Simulation summary

- Zn2TiGeN4 [Pc, no. 7]: DFT-r2SCAN total magnetic moment per formula unit 0.00 μB
- Cu2Fe2WS5 [Cmcm, no. 63]: r²SCAN+rVV10 total magnetic moment per formula unit 0.00 μB
- C15 LuRh2 [Fd-3m]: DFT (LDA) total magnetic moment per formula unit 0.00 μB
- W2O5Cl2 [C2/c, no. 15]: r²SCAN+rVV10 total magnetic moment per formula unit 0.00 μB
- LiSi6S [R-3m, no. 166]: DFT-r2SCAN total magnetic moment per formula unit 0.00 μB
- BaGa2Se4 [P4/nbm]: DFT-r2SCAN total magnetic moment per formula unit 0.00 μB
- monoclinic wolframite-type CuWO4: HSEsol (remark: not the ground state) total magnetic moment per formula unit 1.00 μB
- Zn2CrS4 [I-42m, no. 121]: DFT (LDA) (remark: another spin order may be lower) total magnetic moment per formula unit 2.00 μB
- AuH4CoO4 [P-1]: DFT-HSE06 (remark: another spin order may be lower) total magnetic moment per formula unit 2.0 μB
- CrTi3Se6S2 [R-3m, no. 166]: r²SCAN+rVV10 (remark: the magnetic order is undecided) total magnetic moment per formula unit 0.00 μB
- HfCrGe [I4/mmm, no. 139]: DFT-r2SCAN total magnetic moment per formula unit 0.00 μB
- Fe2Rh2Pt5 [Fmmm, no. 69]: DFT-r2SCAN total magnetic moment per formula unit 9.83 μB
- Ba2Sr4Y3W6N18 [I4/mmm, no. 139]: DFT-r2SCAN total magnetic moment per formula unit 0.00 μB
- Na5Ca2Al(PO4)4 [Cc, no. 9]: DFT-r2SCAN total magnetic moment per formula unit 0.00 μB
- CuAu7 [R3m, no. 160]: DFT-r2SCAN total magnetic moment per formula unit 0.00 μB
- Nb2TeBr3 [C2/m, no. 12]: r²SCAN+D4 total magnetic moment per formula unit 0.00 μB
- SrSbO2Cl [Cmcm, no. 63]: r²SCAN+rVV10 total magnetic moment per formula unit 0.00 μB
- NaHg2InO4 [P-3m1]: DFT-r2SCAN total magnetic moment per formula unit 0.00 μB
- Li2SrB14 [P4/mbm]: DFT-r2SCAN total magnetic moment per formula unit 0.00 μB
- Mg2VI6 [P-31m, no. 162]: r²SCAN+D3(BJ) (remark: other calculations of this phase find no net moment) total magnetic moment per formula unit 3.00 μB
- BaSm2FeTe5 [I4/mcm, no. 140]: DFT-r2SCAN (remark: 4f moments left out) total magnetic moment per formula unit 0.00 μB
- Zr5Ge3 [P63/mcm, no. 193]: DFT-r2SCAN total magnetic moment per formula unit 0.00 μB
- Ba2MnMoO6 [P4/mmm]: DFT-PBEsol (remark: another spin order may be lower) total magnetic moment per formula unit 3.02 μB
- FeAu2Ag6 [C2/m, no. 12]: DFT-r2SCAN (remark: another spin order may be lower) total magnetic moment per formula unit 3.30 μB